Simulation summary

Formula	Method	Remark	Result
glassy SiH (atomic ratio Si:H = 56:44, density 2.072 g/cm³)	r2SCAN+rVV10	a learned potential made the glass	elastic modulus 78.214 GPa; average coordination number 4.004; mean bond distance 2.316 Å; energy of formation from the elements 0.202 eV/atom; pressure (p) 5.637 GPa
glassy SiH (atomic ratio Si:H = 71:29, density 2.209 g/cm³)	r2SCAN+rVV10	a learned potential made the glass	elastic modulus 87.658 GPa; mean bond distance 2.328 Å; energy of formation from the elements 0.238 eV/atom; pressure (p) 4.297 GPa
glassy SiBH (atomic ratio Si:B:H = 62:33:5, density 2.071 g/cm³)	r2SCAN+rVV10	a learned potential made the glass	elastic modulus 108.013 GPa; average coordination number 4.496; mean bond distance 2.138 Å; energy of formation from the elements 0.307 eV/atom; pressure (p) -3.570 GPa
glassy silicon-boron-carbon-nitrogen (20 at.% Si, 61 at.% B, 14 at.% C and 5 at.% N, density 2.102 g/cm³)	r2SCAN+rVV10	a learned potential made the glass	elastic modulus 175.536 GPa; average coordination number 4.500; mean bond distance 1.829 Å; energy of formation from the elements 0.252 eV/atom; pressure (p) -5.410 GPa